First-principles data

| Crystal | Symmetry | Method | Result |
|---|---|---|---|
| Ca2LaTaO6 | Pc | DFT (r2SCAN) | rms atomic displacement of calcium per Cartesian direction at 0 K 0.048 angstrom; rms atomic displacement of lanthanum per Cartesian direction at 0 K 0.035 angstrom; rms atomic displacement of tantalum per Cartesian direction at 0 K 0.028 angstrom; rms atomic displacement of oxygen per Cartesian direction at 0 K 0.060 angstrom |
| Sb4Te3 | R-3m | r2SCAN+rVV10 | rms atomic displacement of antimony per Cartesian direction at 0 K 0.044 angstrom; rms atomic displacement of tellurium per Cartesian direction at 0 K 0.042 angstrom |